First-principles data

SnGe5 [P21/m], +1% biaxial strain in the (001) plane by MACE-MPA-0 (machine-learned potential) -> atomic volume 25.5 Å³ per atom
Cd₂ZrScBi₂ [P4̄m2, #115] by GGA-PBEsol -> average DOS within approximately ±0.4 eV of the Fermi level 0.639 states/eV per atom, mixing energy relative to CdScBi and CdZrBi in the P4/nmm structure 26.54 meV/atom
H3TeSBr3 [P1] by r2SCAN+rVV10 -> S 3p electron count per atom (filled states) 4.1, centroid of the occupied S 3p PDOS (E_VBM = 0) -6.11 eV, Br 4p electron count per atom (filled states) 5.4, centroid of the occupied Br 4p PDOS (E_VBM = 0) -2.45 eV
Sc₂CoNi₃Si₄ [P4̄m2, #115] by r²SCAN -> Si 3p electron count per atom (filled states) 3.1, silicon 3p band centre (filled states only, Fermi level at zero) -4.01 eV
La₃Mg₂Ag [P4/mmm, #123] by r²SCAN -> interband contribution to ε_2 at 0.5 eV 56, interband contribution to ε_2 at 0.75 eV 38, interband contribution to ε_2 at 1 eV 31, interband contribution to ε_2 at 1.25 eV 30, interband contribution to ε_2 at 1.5 eV 25, interband contribution to ε_2 at 2 eV 14
Na4Co3PaO8 [C2/m] by r2SCAN+U -> net magnetic moment μ 0.12 μ_B/atom
SrFeIrO₆ [P312, #149], start: r²SCAN by G0W0@r2SCAN -> CBM spin splitting (G0W0, r²SCAN starting point) 0.00 eV, exchange splitting of the valence band maximum from G₀W₀ on top of r²SCAN 0.00 eV
Li₃SbSeS₃ [Cm, #8] by vdW-DF3-opt2 -> mixing energy relative to Li₃SbS₄ and Li₃SbSe₄ in the I4̄2m structure 1.106 meV/atom
BaSrCdP2 [Cmc21] by HSE -> atomic volume 28.6 Å³ per atom
TaMo6Cr [Cm] by r²SCAN -> atomic volume 15.4 Å³ per atom
NbOF₃ [P2₁2₁2₁, #19] by r2SCAN shifted to the HSE06 gap -> n_a(589 nm) 1.78, refractive index n along [010] at λ = 589 nm 1.88, RI at 589 nm (along c) 1.81
Re₂O₃(PO₄)₂ [Pnma, #62] by r²SCAN -> electron mass parallel to the a-axis 2.4 m0, electron effective mass along [010] 3.0 m0, effective mass of electrons along the crystallographic c axis 10 m0
ThSF₂ [Pmmn, #59] by r2SCAN with spin–orbit coupling -> r2SCAN-calculated gap including spin-orbit effects 3.00 eV
P63/mmc CuS(0001) on Cmcm Ca3VN3(010) by r2SCAN+rVV10 -> closest atomic contact across the interface 2.73 Å, interface dipole potential 3.20 eV
V₂FeCo₉ [P4/mmm, #123] by r²SCAN -> N(E_F) 0.82 per eV per atom
(111) K₆O(SO₄)₂ surface [Fm3̄m, #225] by r²SCAN -> surface ionization potential (IP) 3.57 eV